Computed values

CuPdSn8 (space group C222); PBEsol; conventional cell volume 468.5 Å³; number of atoms in the cell 20; volume per atom 23.43 Å³
Al2 In2 N5 Sc1 (space group R3m); PET-OMat-S (machine-learned potential); conventional cell volume (hexagonal axes) 406.7 Å³; number of formula units Z 3
Al2 Ni1 Pt1 (space group P4/mmm); r2SCAN; conventional cell volume 52.80 Å³; number of atoms in the cell 4
Cd2 O8 S1 Se1 (space group Pm); PBE; conventional cell volume (Z = 1) 165.3 Å³
N5 Nb4 Zr1 (space group R-3m); MACE-MPA-0 (machine-learned potential); conventional cell volume (hexagonal axes, 30 atoms) 337.7 Å³
IrPt5Ni3 (space group P31m); r2SCAN+rVV10; conventional cell volume 124.5 Å³; number of atoms in the cell 9; volume per atom 13.84 Å³
L10 CoPt (space group P4/mmm); MACE-MPA-0 (machine-learned potential); conventional cell volume (Z = 1) 27.05 Å³
S8 Se5 Ta32 (space group C2/m); r2SCAN+rVV10; conventional cell volume (90 atoms) 1582 Å³
α-K2Hg3Sn2S8; r2SCAN+D3; conventional cell volume 1630 Å³; number of formula units Z 4
Ba1 Cd4 In4 Sr3 (space group Pm); PBEsol; conventional cell volume 346.9 Å³; number of formula units Z 1
Au2 Hg3 Y2 (space group C2/m); HSE12; conventional cell volume 318.3 Å³; number of formula units Z 2
Br2 I1 Sn1 (space group C2/m); HSE06+D3; conventional cell volume 754.6 Å³; number of formula units Z 4
Ge1 Pd2 Pt2 Si3 (space group Pm); WC; conventional cell volume 122.1 Å³; number of formula units Z 1
Ni4 Sb4 Ti2 Zr1 (space group I-42m); PET-OMat-S (machine-learned potential); conventional cell volume 423.0 Å³; number of formula units Z 2
Sb2 Sc2 Se3 Te3 (space group Cm); PET-OMAD-S+D3(BJ) (machine-learned potential); conventional cell volume 510.6 Å³; number of formula units Z 2
Ga2Te3 (space group P61); r2SCAN+rVV10; conventional cell volume 939.9 Å³; number of formula units Z 6
Sn2GeSiO8 (space group Pm); SevenNet-l3i5 (machine-learned potential); conventional cell volume (12 atoms) 127.8 Å³
Fe2 Ga3 Mn3 Ni3 Ru1 (space group Imm2); PBEsol; conventional cell volume 281.7 Å³; number of formula units Z 2
Ni2 P2 Rh1 (space group Cmcm); r2SCAN; conventional cell volume 265.6 Å³; number of atoms in the cell 20
Mn1 Se1 Te1 (space group F-43m); r2SCAN; conventional cell volume 1188 Å³; number of formula units Z 16; volume per atom 24.75 Å³
Fe1 Se2 Ti3 Zr3 (space group P31m); PBEsol; conventional cell volume (Z = 2) 305.0 Å³; volume per atom 16.94 Å³
Cs2ZnSi (space group Cmcm); r2SCAN; conventional cell volume 609.4 Å³; number of atoms in the cell 16; volume per atom 38.09 Å³
Ge2 Se8 Si1 Sn1 (space group P-4); r2SCAN; conventional cell volume 346.4 Å³; number of atoms in the cell 12
YInTeSe (space group R3m); LDA; conventional cell volume (hexagonal axes) 343.5 Å³; number of formula units Z 3